Calculated properties

AuGeZr4 [P4/mcc] was studied in r2SCAN meta-GGA, where its mean Bader charge (Zr) equals 0.85 e, its mean Bader charge (Au) equals -1.75 e and its mean Bader charge (Ge) equals -1.66 e.